First-principles data

crystal  space group  theory  field gradient Vzz (In) [×10²¹ V/m²]  field gradient's asymmetry (In)  quadrupole coupling size (In) [MHz]  highest NQR line (In) [MHz]  field gradient Vzz (Ga) [×10²¹ V/m²]  field gradient's asymmetry (Ga)
Ga₃InSc₅  P6₃/mcm  DFT-r2SCAN  -1.24  0.00  23.1  3.85  -5.52  0.01